Simulation summary

Compound	Space group	System	Method	Remark	Formation energy with Fermi level in mid gap [eV]
La4O7S3Si2	I4_1/amd	S vacancy (VS), 4a (0, 0.75, 0.12), allowed μi giving the lowest defect ΔHf	r2SCAN with HSE06 band edges	further charges may be stable	-0.04